Br2Pd [Pnnm], temperature: 600, doping: 21 | a constant relaxation time in r2SCAN with spin-orbit coupling | Seebeck coefficient at 600 K and an electron concentration of 10²¹ cm⁻³ in the constant relaxation time approximation -203 μV K⁻¹ | Seebeck coefficient at 600 K and a hole concentration of 10²¹ cm⁻³ in the constant relaxation time approximation 85 μV K⁻¹